r2SCAN predicts that Ni$_{14}$PtCu (No. 38) has a volume of the conventional unit cell (32 atoms) of 351.4 Å³ and a volume per atom of 10.98 Å³. r2SCAN+rVV10 predicts that In3SnO6 (Ia-3) has a volume of the conventional unit cell of 1062 Å³, a number of formula units Z of 8 and a volume per atom of 13.28 Å³. optB86b-vdW predicts that KHgSb (No. 194) has a volume of the unit cell of 203.5 Å³ and a number of formula units Z of 2. r2SCAN gives Tb$_4$Fe$_2$O$_9$ (No. 14) a unit-cell volume (Z = 4) of 852.6 Å³ and a volume per atom of 14.21 Å³. r2SCAN gives bcc iron (No. 229) a unit cell volume of 23.48 Å³, a number of atoms in the cell of 2 and a volume per atom of 11.74 Å³. rev-vdW-DF2 predicts that BaPdAs (No. 187) has a unit cell volume of 80.14 Å³ and a number of atoms in the cell of 3. r2SCAN+rVV10 gives SnGe$_2$S$_6$ (No. 43) a volume of the unit cell (Z = 8) of 1909 Å³ and a volume per atom of 26.52 Å³. MS-PBEl gives MgCd2STe2 (P3m1) a volume of the conventional unit cell of 187.9 Å³, a number of atoms in the cell of 6 and a volume per atom of 31.31 Å³. r2SCAN+U predicts that SrFeF$_5$ (No. 15) has a unit cell volume (28 atoms) of 449.7 Å³. PBEsol predicts that VB$_3$ (No. 166) has a volume of the unit cell (hexagonal axes, 24 atoms) of 197.8 Å³. AM05 gives Pb$_2$AlTaO$_6$ (No. 225) a unit-cell volume (40 atoms) of 477.3 Å³. r2SCAN predicts that WIr3Si4 (P-6m2) has a unit cell volume (8 atoms) of 112.7 Å³. r2SCAN predicts that AlSbO$_4$ (aluminum antimonate) (No. 65) has a cell volume V (12 atoms) of 122.4 Å³. r2SCAN predicts that BaPdSn$_3$ (No. 107) has a volume of the conventional unit cell (Z = 2) of 272.9 Å³ and a volume per atom of 27.29 Å³. r2SCAN gives FrGaF$_4$ (No. 88) a unit-cell volume of 516.7 Å³, a number of atoms in the cell of 24 and a volume per atom of 21.53 Å³. r2SCAN predicts that Zn$_4$MnSe$_5$ (No. 8) has a unit cell volume of 463.8 Å³ and a number of formula units Z of 2. r2SCAN+rVV10 gives CdBeSe$_2$ (No. 122) a cell volume (Z = 4) of 350.2 Å³ and a volume per atom of 21.89 Å³. r2SCAN predicts that CaSn$_3$PbS$_5$ (No. 44) has a unit cell volume of 497.4 Å³ and a number of atoms in the cell of 20. PET-OMAD-S (machine-learned potential) gives ordered KAuI$_{0.5}$Cl$_{1.5}$ (No. 8) a cell volume (16 atoms) of 562.3 Å³. r2SCAN predicts that In(SH)S (No. 31) has a unit cell volume (8 atoms) of 158.6 Å³. r2SCAN predicts that Rb2BaO2 (P21/c) has a unit cell volume of 517.6 Å³, a number of atoms in the cell of 20 and a volume per atom of 25.88 Å³. r2SCAN predicts that PtAlSn (No. 216) has a unit cell volume (Z = 4) of 234.5 Å³ and a volume per atom of 19.54 Å³. PET-MAD-S 1.6 (machine-learned potential) gives SrScF$_5$ (No. 2) a unit cell volume of 105.0 Å³ and a number of atoms in the cell of 7. r2SCAN predicts that Mg54Ag17 (Immm) has a volume of the conventional unit cell (Z = 2) of 2894 Å³.